Q: What does r2SCAN give for La2Zr2O7 (111) [C2/m, No. 12] (top layer O, then O and La)?
A: The out-of-plane displacement of outer oxygen atoms (positive away from the slab centre) is -0.08 Å.

Q: What does r2SCAN give for Cu3Sn (112) [I4/mmm, No. 139] (top layer Cu3Sn, then Cu3Sn)?
A: The out-of-plane displacement of outer copper atoms (positive away from the slab centre) is -0.08 Å and the out-of-plane displacement of outer tin atoms (positive away from the slab centre) is 0.27 Å.

Task: estimate the r2SCAN result for Ni2MnGa (112) [I4/mmm, No. 139] (top layer Ni2MnGa, then Ni2MnGa).
Answer: out-of-plane displacement of outer nickel atoms (positive away from the slab centre) -0.13 Å, out-of-plane displacement of outer manganese atoms (positive away from the slab centre) 0.11 Å and out-of-plane displacement of outer gallium atoms (positive away from the slab centre) 0.10 Å

Task: estimate the r2SCAN result for CuAuF5 (010) [P-1, No. 2] (top layer a half layer of Au, then F).
Answer: out-of-plane displacement of outer gold atoms (positive away from the slab centre) -0.89 Å

Task: estimate the r2SCAN+rVV10 result for the (100) surface of Tl2PdSe2 [Pbam] (ending in Tl over Se and Pd).
Answer: out-of-plane displacement of outer thallium atoms (positive away from the slab centre) 0.18 Å

Q: What does r2SCAN give for Cu2MgSiSe2S2 (100) [C2, No. 5] (top layer a half layer of Cu, then SeS)?
A: The out-of-plane displacement of outer copper atoms (positive away from the slab centre) is -1.07 Å.

Q: What does r2SCAN give for Ba(BF4)3 (11-20) [P6_3/m, No. 176] (top layer F, then 2 F, a half layer of B, F, 2 F, BF2 and BF) (remark: The work function lies outside the usual range, so it may be wrong)?
A: The out-of-plane displacement of outer fluorine atoms (positive away from the slab centre) is -1.20 Å.

Q: What does r2SCAN+rVV10 give for the (011) surface of BaLaAuTe2S [Cmcm] (ending in Au over Te)?
A: The out-of-plane displacement of outer gold atoms (positive away from the slab centre) is -0.53 Å.

Task: estimate the r2SCAN+rVV10 result for YAgTe2 (001) [P-42_1m, No. 113] (top layer 2 Te, then Y).
Answer: out-of-plane displacement of outer tellurium atoms (positive away from the slab centre) 0.12 Å

Task: estimate the r2SCAN result for Pb2UTeO8 (001) [P2_1/c, No. 14] (top layer O, then Pb).
Answer: out-of-plane displacement of outer oxygen atoms (positive away from the slab centre) -0.07 Å

Task: estimate the r2SCAN+rVV10 result for AgTe3 (110) [Im-3m, No. 229] (top layer a half layer of Te, then AgTe).
Answer: out-of-plane displacement of outer tellurium atoms (positive away from the slab centre) -0.18 Å

Q: What does r2SCAN give for Cr3GeC (130) [Cmcm, No. 63] (top layer Ge, then 3 Cr)?
A: The out-of-plane displacement of outer germanium atoms (positive away from the slab centre) is 0.01 Å.